low-temperature covellite (copper(II) sulfide)
functional: DFT (r2SCAN)
net magnetization: 0.0 μB/atom

AgCs3Te2 [Cmcm, #63]
functional: DFT (r2SCAN)
net magnetization: 0.0 μB/atom

Li3Al2H8(BH4) [P21/c]
functional: DFT (r2SCAN)
net magnetization: 0.0 μB/atom

manganese dioxide [Pbcn, #60]
functional: r2SCAN+U
net magnetization: 0.0 μB/atom

Ra2TiReO6 [C2]
functional: r2SCAN+U
net magnetization: 0.0 μB/atom

Pt2TlS3 [P-3m1, #164]
functional: DFT (r2SCAN)
net magnetization: 0.0 μB/atom

CuSrPH [P4/nmm, #129]
functional: DFT (r2SCAN)
net magnetization: 0.0 μB/atom

Nb3K3RbSbO12 [R-3m, #166]
functional: DFT (r2SCAN)
net magnetization: 0.0 μB/atom

ThCoTe3 [Cmcm, #63]
functional: DFT (r2SCAN)
net magnetization: 0.2 μB/atom

Cu5U [F-43m, #216]
functional: DFT (PBE)
net magnetization: 0.0 μB/atom

rhombohedral bismuth triiodide [R-3, #148]
functional: HSE06+D3
net magnetization: 0.0 μB/atom

Al16Cu9 [Fm-3m, #225]
functional: DFT (r2SCAN)
net magnetization: 0.0 μB/atom

InZnNiMn3 [P3m1, #156]
functional: DFT (r2SCAN)
net magnetization: 2.1 μB/atom

LuMn2Al [I4/mmm]
functional: DFT (r2SCAN)
net magnetization: 0.0 μB/atom

InLuLi [P63/mmc, #194]
functional: DFT (r2SCAN)
net magnetization: 0.0 μB/atom

CaHfB2O6 [Pmn21, #31]
functional: DFT (PBE)
net magnetization: 0.0 μB/atom

Tl3GaCl5 [P321]
functional: DFT (PBE)
net magnetization: 0.0 μB/atom

PdP4S4 [P42/n, #86]
functional: r2SCAN+rVV10
net magnetization: 0.0 μB/atom

SnTiTe [P4/nmm, #129]
functional: DFT (PBEsol)
net magnetization: 0.0 μB/atom

MoCs2Br4 [P4/mmm, #123]
functional: r2SCAN+rVV10
net magnetization: 0.0 μB/atom

copper hydroxyfluoride [P21, #4]
functional: DFT (r2SCAN)
net magnetization: 0.0 μB/atom

CrTiB2 [Pmc21, #26]
functional: DFT (r2SCAN)
net magnetization: 0.0 μB/atom

BaGe2As2 [P42mc, #105]
functional: DFT (r2SCAN)
net magnetization: 0.0 μB/atom

ScSiTe [P-6m2, #187]
functional: r2SCAN+rVV10
net magnetization: 0.0 μB/atom

Pt2CuAg5O8 [C2/m, #12]
functional: r2SCANh
net magnetization: 0.0 μB/atom

Lu2O2(SO4) [C2/c]
functional: DFT (r2SCAN)
net magnetization: 0.0 μB/atom

KAuS [Cmcm]
functional: HSE06+D3
net magnetization: 0.0 μB/atom

WBe2B2 [I4/mmm]
functional: DFT (r2SCAN)
net magnetization: 0.0 μB/atom

Mg2Ru2BeB [F222]
functional: DFT (r2SCAN)
net magnetization: 0.0 μB/atom

MnCd2S3(010) surface [Imm2, #44], 18.1 Å slab
functional: DFT (PBEsol)
net magnetization: 0.8 μB/atom

CoZnS2 [Pna21, #33]
functional: r2SCAN+rVV10
net magnetization: 0.0 μB/atom

Na3SBr [Pm-3m, #221]
functional: DFT (r2SCAN)
net magnetization: 0.0 μB/atom